First-principles data

ordered Hf0.8Zr0.2Se2, atomically thin sheet, in-plane εxx = εyy = +0.75%; DFT (r2SCAN) (remark: doubtful: the result may have an error that comes from the set-up or the analysis); mean electron mass 0.40 m_e
CaAt2 [P-3m1], +3% (0001) biaxial strain, out-of-plane dimension fixed; DFT (LDA); mean electron mass 0.21 m_e
Sr2Sb2O2S3 [C2/m]; DFT (r2SCAN); mean electron mass 0.38 m_e
Zr2At3Br3 [P-62m]; r2SCAN+rVV10; mean electron mass 1.20 m_e
KHBr2 [P63/mmc]; r2SCAN+rVV10; mean electron mass 0.42 m_e
Rb2CdThS4 [P2/m]; r2SCAN+rVV10; mean electron mass 0.81 m_e
Tl3Sc3PaS8 [R-3m]; r2SCAN+rVV10; mean electron mass 1.50 m_e
AgCoCrF6 [P-31c]; r2SCAN+U; mean electron mass 7.10 m_e
RbKCdPb [Ama2]; DFT (r2SCAN); mean electron mass 0.55 m_e
C17H10N5O8Se4 [P-1]; HSE06+D3(BJ) (remark: doubtful); mean electron mass 6.35 m_e
SrMgNiH4 [P213]; DFT (r2SCAN); mean electron mass 1.30 m_e
C2N2Te [Cmce]; HSE06+D3; mean electron mass 1.14 m_e
Mg30CdZnO32 [P4/mmm]; DFT (r2SCAN); mean electron mass 0.38 m_e
CdAl2O4 [Pnma]; MGGAC; mean electron mass 0.36 m_e
Sr2ScRuO6 [Fm-3m]; DFT (r2SCAN); mean electron mass 0.71 m_e
Al2Te3 [I41md]; hybrid DFT (HSE06); mean electron mass 0.36 m_e
ZnTlN3O6 [R3]; DFT-PBEsol; mean electron mass 3.27 m_e
ordered GeS0.25Se0.75 [P21/m]; r2SCAN+rVV10; mean electron mass 0.26 m_e
Ba2Mg2BiSbH2 [P4mm], m/n superlattice, m = 1, n = 1; SOGGA; mean electron mass 0.30 m_e
CsZnUTe3 [Cmcm]; r2SCAN+rVV10; mean electron mass 0.44 m_e
K2NpO4(O2) [C2/m]; DFT (r2SCAN); mean electron mass 27.00 m_e
FeN3O3Br [P63mc]; DFT-PBEsol (remark: doubtful); mean electron mass 7.20 m_e
Cu2HgSiSTeSe2 [Cm]; DFT (r2SCAN); mean electron mass 0.08 m_e
Li2Ag2TiS4 [I-42m]; DFT (r2SCAN); mean electron mass 2.30 m_e
Rb3K4NaCl8 [R-3m]; r2SCAN+rVV10; mean electron mass 0.45 m_e
Sr2CdPbS4 [P2/m]; rev-vdW-DF2; mean electron mass 0.26 m_e
LiH3O2 [C2/m]; rev-vdW-DF2; mean electron mass 0.56 m_e
MgAl2B2O7 [R32]; N12; mean electron mass 0.56 m_e
K2CdSnO4 [I-4]; DFT-PBEsol; mean electron mass 0.37 m_e
BaSrPH [Amm2]; r2SCAN+rVV10; mean electron mass 0.60 m_e
PbAt2 [R-3m]; r2SCAN+rVV10; mean electron mass 0.24 m_e
C13H12Br2N2Zn [P-1]; r2SCAN+rVV10; mean electron mass 10.00 m_e